Simulation summary

aluminum antimonide (AlSb) (F4̄3m) by r2SCAN -> volume of the conventional unit cell (8 atoms) 236.4 Å³
Ba₆Ge₂NF (Fm3̄m) by r2SCAN+rVV10 -> unit cell volume 1258 Å³, number of formula units Z 4
SnSiGe₂ (P4̄m2) by SevenNet-l3i5 (machine-learned potential) -> cell volume 100.8 Å³, number of formula units Z 1
ScInN2 (Pmm2) by PBEsol -> volume of the conventional unit cell (12 atoms) 142.9 Å³, volume per atom 11.91 Å³
CsNaAs₂ (P2₁2₁2₁) by r2SCAN -> unit-cell volume (16 atoms) 534.4 Å³, volume per atom 33.40 Å³
Mo4B (P4/nbm) by r2SCAN -> cell volume V (Z = 2) 140.6 Å³
GeB5O7F3 (Cc) by r2SCAN -> volume of the unit cell 673.9 Å³, number of formula units Z 4
zinc-blende CdTe (F-43m) by PET-OMat-S (machine-learned potential) -> unit cell volume 291.1 Å³, number of atoms in the cell 8, volume per atom 36.38 Å³
RbZr₃CoP₂S₂ (R3̄m) by r2SCAN -> cell volume V (hexagonal axes) 1053 Å³, number of atoms in the cell 54, volume per atom 19.50 Å³
NaB₅C₁₀N₅ (Cm) by r2SCAN -> cell volume V (Z = 2) 411.6 Å³
thortveitite-type indium germanate by PET-OMat-S (machine-learned potential) -> volume of the unit cell (22 atoms) 296.7 Å³
KNaTa₂O₆ (P4/mmm) by RPBE -> cell volume V (10 atoms) 130.2 Å³, volume per atom 13.02 Å³
TaCo2As3 (Pnma) by r2SCAN+rVV10 -> unit cell volume 376.1 Å³, number of formula units Z 4
Nb₆AlIn (Pm3̄) by HSE06 -> volume of the conventional unit cell (8 atoms) 142.0 Å³
orthorhombic platinum silicide by PET-OMAD-S (machine-learned potential) -> unit cell volume 118.9 Å³, number of atoms in the cell 8, volume per atom 14.87 Å³
L12 NbIr₃ by PBEsol -> unit cell volume 58.51 Å³, number of formula units Z 1
Sc₂AgGa (Fm3̄m) by AM05 -> unit cell volume 303.5 Å³, number of formula units Z 4
Pb₂SbI (P3m1) by RPBE -> cell volume (Z = 1) 179.5 Å³
TiVO₄ (Pmma) by PBEsol -> unit-cell volume 131.3 Å³, number of atoms in the cell 12
NbMo₄As₄ (I4/m) by r2SCAN+rVV10 -> unit cell volume (18 atoms) 307.8 Å³, volume per atom 17.10 Å³
tantalum tetratelluride (TaTe₄) (P4/mcc) by PBEsol -> volume of the conventional unit cell (10 atoms) 287.5 Å³
NbCoNiSi₂ (F222) by HISS (remark: doubtful) -> unit cell volume (Z = 4) 255.3 Å³
Ba₂PdTiO₆ (Fm3̄m) by r2SCAN -> volume of the unit cell 512.8 Å³, number of atoms in the cell 40
Ge3Pb11 (R3m) by rev-vdW-DF2 -> unit cell volume (hexagonal axes, 42 atoms) 1670 Å³
MgGa₂Te₂Cl₂ (P3m1) by r2SCAN+rVV10 -> conventional cell volume (7 atoms) 191.2 Å³
PbSiGe2 (P3m1) by PBEsol -> unit cell volume (Z = 1) 104.2 Å³
TiVO₃ (R3̄) by r2SCAN+U -> volume of the unit cell (hexagonal axes, 30 atoms) 314.7 Å³
La₁₁AgAl₆B₆₀ (P4/mmm) by r2SCAN -> cell volume V (Z = 1) 876.7 Å³
Ti₂CoCuSb₂ (R3m) by PBEsol -> unit-cell volume (hexagonal axes) 308.7 Å³, number of formula units Z 3, volume per atom 17.15 Å³
NiZnS₄ (P2₁/c) by r2SCAN -> cell volume V (12 atoms) 192.9 Å³
Ba₁₀InAl₁₀Pb (Pmm2) by MACE-MPA-0 (machine-learned potential) -> cell volume V 722.8 Å³, number of formula units Z 1, volume per atom 32.85 Å³
Li₅CoSeO₂ (P4/mmm) by MACE-MPA-0 (machine-learned potential) -> volume of the unit cell 123.9 Å³, number of atoms in the cell 9, volume per atom 13.76 Å³